{"formula": "CsCl-type CsBr", "xc": "PBE+D3(BJ)", "conventional cell volume (2 atoms) [Å³]": 79.88, "volume per atom [Å³]": 39.94}
{"formula": "cesium titanium iodide Cs₂TiI₆", "sg": "Fm3̄m, cubic", "xc": "DFT (r2SCAN)", "unit cell volume [Å³]": 1580, "number of atoms in the cell": 36}
{"formula": "HfWO5", "sg": "Pmn21", "xc": "RPBE", "cell volume (Z = 2) [Å³]": 207.9, "volume per atom [Å³]": 14.85}
{"formula": "niobium nickel germanide NbNiGe", "sg": "Pnma, orthorhombic", "xc": "DFT (r2SCAN)", "cell volume V (Z = 4) [Å³]": 169.7, "volume per atom [Å³]": 14.14}
{"formula": "AuCu3-type LaPb₃", "xc": "MACE-MPA-0 (machine-learned potential)", "unit-cell volume [Å³]": 121.9, "number of atoms in the cell": 4}
{"formula": "Cs2AgH3", "sg": "C2/c", "xc": "DFT (r2SCAN)", "cell volume (24 atoms) [Å³]": 625.7}
{"formula": "hexagonal FeSe", "sg": "P63/mmc", "xc": "PET-OMat-S (machine-learned potential)", "volume of the conventional unit cell (Z = 2) [Å³]": 67.26}
{"formula": "fcc Cu", "xc": "DFT-PBEsol", "unit cell volume (4 atoms) [Å³]": 44.99, "volume per atom [Å³]": 11.25}